First-principles data

## 2H-tungsten diselenide
DFT (LDA) results
lowest optical phonon at the zone centre (negative if imaginary): 28.36 cm⁻¹

## NbW2CN2 (P-6m2)
DFT (r2SCAN) results
lowest optical phonon at the zone centre (negative if imaginary): 140.4 cm⁻¹
resistivity from phonons at 300 K (in the basal plane): 16.43 μΩ cm
resistivity from phonons at 300 K (along c): 19.77 μΩ cm
electron-phonon coupling constant λ: 0.417
electrons' mean free path at 300 K: 8.442 nm

## tetragonal In2GaN3 (I4/mmm), on the lattice of Sc2GaN3
DFT-PBEsol results
lowest optical phonon at the zone centre (negative if imaginary): -59.87 cm⁻¹
mean electronic relative permittivity: 8.792
long-wavelength refractive index (mean over directions): 2.965

## orthorhombic AlPb2TaO6 (Amm2)
DFT-PBE results
lowest optical phonon at the zone centre (negative if imaginary): 26.76 cm⁻¹